Task: estimate the hybrid DFT (HSE06) result for orthorhombic EuBrCl [Pnma].
Answer: calculated E<sub>g</sub> 3.25 eV

Task: estimate the DFT (r2SCAN) result for orthorhombic Ca-Ni-Ru compound CaNiRu [Imma].
Answer: free-carrier plasma energy without interband screening 4.81 eV, lowest unscreened intraband plasma energy over electric-field directions 3.20 eV, energy of the lowest plasmon mode 10.23 eV, plasmonic quality factor −ε<sub>1</sub>/ε<sub>2</sub> at 633 nm 0.37, solar absorptance at zero transmittance 36 % and luminous transmittance of a 10 nm thick film 22 %

Q: What does DFT (r2SCAN) give for CrB-type tantalum monoboride?
A: The d<sub>max</sub> from B to its first coordination shell is 1.890 angstrom.

Task: estimate the r2SCAN+rVV10 result for orthorhombic ordered Hg<sub>0.25</sub>Zn<sub>0.75</sub>Te [Pmn2<sub>1</sub>].
Answer: shortest Zn–Te bond length 2.62 angstrom and shortest Hg–Te bond length 2.81 angstrom

Task: estimate the DFT (r2SCAN) result for cubic Pt-Ru-Al compound PtRuAl<sub>2</sub> [Fm-3m].
Answer: D<sub>calc</sub> 10.73 g/cm^3, average distance from each atom to its closest neighbor 2.601 angstrom, cell length a 6.007 angstrom and mean bond length between the Ru site and its 8 nearest neighbours 2.601 angstrom

Q: What does AM05 give for monoclinic PbZn<sub>3</sub>Se<sub>2</sub>Te<sub>2</sub> [Pm]?
A: The formation enthalpy is -0.34 eV/atom.

Q: What does r2SCAN+SOC give for n-type carriers in trigonal calcium copper zinc arsenide Ca<sub>3</sub>Cu<sub>2</sub>Zn<sub>2</sub>As<sub>4</sub> [P-3m1] (remark: The undoped crystal's own electrons and holes change the coefficient by 10 μV/K or more up to 10¹⁸ per cm³ at 300 K, up to 10¹⁹ at 600 K and up to 10²⁰ at 900 K, and the second set's often at heavier doping and lower temperature too. Those values, of which some even have their sign reversed, hang on the gap, and on giving electrons and holes the same relaxation time. r2SCAN usually makes a gap too narrow. HSE06 gives these bands a gap of 0.61 eV)?
A: The (S²σ/τ)_max at T = 300 K subject to abs(S) ≥ 100 μV/K is 11 ×10¹⁰ W/(m K² s).

Task: estimate the hybrid DFT (HSE06) result for rhombohedral lithium lead phosphide LiPbP [R-3m].
Answer: calculated E<sub>g</sub> 0.41 eV

Q: What does DFT (r2SCAN) give for PdAg [R-3m]?
A: The K<sub>0</sub> is 140 GPa.

Q: What does r2SCAN+rVV10 with HSE06 band edges give for a native Tl interstitial (Tl<sub>i</sub>) in rhombohedral thallium neodymium sulfide TlNdS<sub>2</sub> [R-3m] (remark: further charges may be stable; 4f levels left out)?
A: The donor level (+/0) above E<sub>v</sub> is 1.41 eV and the donor level (+/0) below E<sub>c</sub> is 0.75 eV.

Task: estimate the DFT (r2SCAN) result for tetragonal Pd-Sn compound PdSn<sub>4</sub> [P4/nbm].
Answer: volume-normalised absorption cross-section of a small spherical particle in water over 400–700 nm 11 μm²/μm³ and volume-normalised absorption cross-section of a small spherical particle in water over 700–1350 nm 2.2 μm²/μm³

Task: estimate the r2SCAN+rVV10 result for tetragonal CeRu2Ge2 [#139].
Answer: D<sub>calc</sub> 8.98 g/cm^3, decomposition energy (negative if stable) -51 meV/atom, cohesion energy 5.88 eV/atom and N(E<sub>F</sub>) 0.59 per eV per atom

Task: estimate the r2SCAN+rVV10 result for monoclinic TaSeBr [C2/m].
Answer: EFG tensor eigenvalue V<sub>zz</sub> for Ta -7.82 ×10²¹ V/m², electric field gradient asymmetry η at the tantalum nucleus 0.01, unsigned quadrupole coupling constant (QCC) of Ta 600 MHz, highest NQR transition frequency for Ta 128 MHz, EFG tensor eigenvalue V<sub>zz</sub> for Se 2.97 ×10²¹ V/m² and electric field gradient asymmetry η at the selenium nucleus 0.29

Task: estimate the r2SCAN+rVV10 result for orthorhombic Ba<sub>3</sub>BPS<sub>7</sub> [Pnma].
Answer: Ba RMS displacement per axis at 0 K 0.042 angstrom, B RMS displacement per axis at 0 K 0.062 angstrom, P RMS displacement per axis at 0 K 0.048 angstrom and S RMS displacement per axis at 0 K 0.059 angstrom

Task: estimate the optB88-vdW result for chalcopyrite zinc tin arsenide.
Answer: C<sub>33</sub> 82.1 GPa, C<sub>44</sub> 39.7 GPa and C<sub>66</sub> 39.9 GPa

Q: What does DFT (r2SCAN) give for cubic zinc beryllium telluride ZnBe<sub>3</sub>Te<sub>4</sub> [P-43m]?
A: The formation enthalpy is -0.47 eV/atom.

Q: What does hybrid DFT (HSE06) give for α-Fe2O3 [R-3c] (+2.25% shear strain between [11-20] and [0001])?
A: The largest single-site spin moment (m<sub>max</sub>) is 4.264 μB.
When unstrained Fe2O3 (α, corundum, R-3c) is measured, the ordered moment is 5 μB (for Fe, approximate, neutron diffraction).

Q: What does DFT (LDA) give for hexagonal barium aluminum indium oxide BaAlInO<sub>4</sub> [P6<sub>3</sub>]?
A: The relative permittivity ε<sub>r</sub> (electronic contribution, averaged over directions) is 3.440, the long-wavelength refractive index n<sub>∞</sub> averaged over polarisation directions is 1.855 and the birefringence n<sub>∥</sub> − n<sub>⊥</sub> relative to the optic axis is -0.054.

Q: What does HSEsol give for orthorhombic Rh-Ni-Pt-Al compound RhNiPt<sub>2</sub>Al<sub>4</sub> [Imm2] ([010] axis strained uniaxially by -2.4%)?
A: The density of states within about 0.4 eV of the Fermi energy is 0.323 states/eV per atom.

Task: estimate the r2SCAN+U+rVV10 result for monoclinic europium manganese iodide EuMnI<sub>4</sub> [P2/m].
Answer: E above hull 33 meV/atom, D<sub>calc</sub> 5.14 g/cm^3 and formation energy with SOC -1.299 eV/atom

Task: estimate the hybrid DFT (HSE06) result for a Li substitutional on Zn (Li<sub>Zn</sub>) in rhombohedral ordered ZnSe<sub>0.25</sub>S<sub>0.75</sub> [R3m] (3a site at (0, 0, 0.75)).
Answer: acceptor level (0/−) above E<sub>v</sub> 0.13 eV and acceptor level (0/−) below E<sub>c</sub> 2.59 eV

Task: estimate the DFT (r2SCAN) result for hexagonal lanthanum nickel gallium sulfide La<sub>3</sub>NiGaS<sub>7</sub> [P6<sub>3</sub>] (temperature: 600 K).
Answer: κ<sub>ph</sub> ∥ a 0.85 W/(m K), lattice contribution to the b-axis thermal conductivity 0.85 W/(m K) and lattice part of the thermal conductivity along c 1.3 W/(m K)

Task: estimate the rVV10 result for monoclinic MgGe<sub>2</sub>HgTe<sub>4</sub> [P2/m].
Answer: calculated E<sub>g</sub> 0.00 eV

Q: What does DFT (r2SCAN) give for orthorhombic strontium copper germanide Sr<sub>2</sub>Cu<sub>3</sub>Ge<sub>5</sub> [Ibam]?
A: The volume is 19.0 Å³/atom.